Computed values

| crystal | symmetry | method | result |
|---|---|---|---|
| Y2Au3Zn6 | P-62m | r2SCAN | distance between nearest zinc atoms 2.52 Å; closest Au–Zn contact distance 2.54 Å; closest Y–Au contact distance 3.10 Å |
| Ba$_{4}$LaMg$_{5}$ | P4/mmm | r2SCAN | closest La–Mg contact distance 3.49 Å; closest Ba–Mg contact distance 3.76 Å |
| V$_{6}$InAl | Pm$\bar{3}$ | r2SCAN | distance between nearest vanadium atoms 2.40 Å; closest V–Al contact distance 2.75 Å; closest V–In contact distance 2.78 Å |
| ZrNbAs | I4/mmm | r2SCAN | distance between nearest niobium atoms 2.76 Å; closest Zr–As contact distance 2.77 Å |